Calculated properties

LDA gives KRbSn₂O₃ (R3̄m) a volume of the conventional unit cell (hexagonal axes) of 435.8 Å³ and a number of formula units Z of 3.
GGA-PBEsol predicts that In2Ga2AlSb5 (C2) (remark: doubtful: it relaxed to a cell whose proportions differ from the given one's by over 8%) has a volume of the conventional unit cell of 1242 Å³ and a number of formula units Z of 4.
SevenNet-0 (machine-learned potential) gives Sr₃HfFe₂O₉ (P3̄m1) a volume of the conventional unit cell (15 atoms) of 189.8 Å³.
GGA-PBEsol gives Al₈N₄AsP₃ (Cm) a volume of the conventional unit cell (32 atoms) of 472.4 Å³.
r²SCAN predicts that LuNi₅ (P6/mmm) has a volume of the conventional unit cell of 77.46 Å³, a number of formula units Z of 1 and a volume per atom of 12.91 Å³.
r2SCAN+rVV10 predicts that CsReF₆ (P1̄) has a volume of the conventional unit cell (8 atoms) of 134.9 Å³ and a volume per atom of 16.86 Å³.
GGA-PBE predicts that PbZrO₃ (Pnma) has a volume of the conventional unit cell of 288.3 Å³ and a number of atoms in the cell of 20.
r²SCAN predicts that Ta₃WMo₂ (P4/mmm) has a volume of the conventional unit cell of 100.1 Å³ and a number of atoms in the cell of 6.
PET-MAD-S 1.6 (machine-learned potential) predicts that Ga2AlP2Sb (Imm2) has a volume of the conventional unit cell (Z = 2) of 275.9 Å³.
PET-OMat-S (machine-learned potential) predicts that Sc₆Si₂BC (C2/m) has a volume of the conventional unit cell of 359.0 Å³ and a number of formula units Z of 2.
r²SCAN predicts that Pt₃Al₅Si (C2/c) has a volume of the conventional unit cell (36 atoms) of 605.9 Å³.
rev-vdW-DF2 gives TaTe₄I (P1̄) a volume of the conventional unit cell of 387.3 Å³ and a number of formula units Z of 2.
rigid-ion Morse (force field) predicts that Si₃GeO₈ (C2) has a volume of the conventional unit cell (24 atoms) of 347.6 Å³.
r2SCAN+rVV10 predicts that TiSn2O4 (P42/mbc) has a volume of the conventional unit cell (28 atoms) of 424.5 Å³ and a volume per atom of 15.16 Å³.
PBE+U predicts that Mg₂Mn₃O₅ (C2/m) has a volume of the conventional unit cell (20 atoms) of 213.2 Å³.
SevenNet-0 (machine-learned potential) gives RbVMnO₆ (Imma) a volume of the conventional unit cell (Z = 4) of 507.0 Å³.
rev-vdW-DF2 gives PbFAt (P4/nmm) a volume of the conventional unit cell of 168.6 Å³ and a number of formula units Z of 2.
r²SCAN predicts that Cu2MgO4 (Imma) has a volume of the conventional unit cell (Z = 4) of 276.1 Å³.
r2SCAN+rVV10 gives Cs₄HgTe₂ (P3m1) a volume of the conventional unit cell of 382.5 Å³ and a number of formula units Z of 1.
HSE predicts that Zn₂Ge₂P₃Bi (C2) has a volume of the conventional unit cell of 359.5 Å³ and a number of formula units Z of 2.
EAM (force field) predicts that CoNi (P6̄m2) has a volume of the conventional unit cell of 22.10 Å³, a number of formula units Z of 1 and a volume per atom of 11.05 Å³.
GGA-PBEsol gives Pb₂ZrSnO₆ (P4/mmm) a volume of the conventional unit cell of 138.2 Å³ and a number of atoms in the cell of 10.
r²SCAN predicts that Na2LiGaI4 (I4/mmm) has a volume of the conventional unit cell (Z = 2) of 526.1 Å³ and a volume per atom of 32.88 Å³.
HSE predicts that BaSP₂O₈ (C2/m) has a volume of the conventional unit cell of 318.0 Å³ and a number of formula units Z of 2.
MACE-MPA-0 (machine-learned potential) gives Sr₃La₄O₉ (R3) a volume of the conventional unit cell (hexagonal axes) of 905.5 Å³, a number of atoms in the cell of 48 and a volume per atom of 18.87 Å³.
r2SCAN+rVV10 predicts that C30H26N8NiO4S6 (P-1) has a volume of the conventional unit cell (Z = 1) of 803.3 Å³.
GGA-PBEsol predicts that Hf₆Nb₂MoIn₃ (Cmmm) has a volume of the conventional unit cell of 479.8 Å³ and a number of atoms in the cell of 24.
GGA-PBEsol predicts that YSc₂In₂N₅ (Imm2) has a volume of the conventional unit cell (Z = 2) of 247.0 Å³.
r²SCAN predicts that Ni₅GaAs (P4/mmm) has a volume of the conventional unit cell of 83.36 Å³ and a number of atoms in the cell of 7.
SCAN gives cubic ZrO2 (Fm-3m) a volume of the conventional unit cell (12 atoms) of 131.6 Å³.
r2SCAN+rVV10 predicts that rhombohedral Al₄C₃ has a volume of the conventional unit cell (hexagonal axes) of 239.8 Å³ and a number of atoms in the cell of 21.
GGA-PBEsol predicts that NbRuCu (I4mm) has a volume of the conventional unit cell of 85.75 Å³ and a number of formula units Z of 2.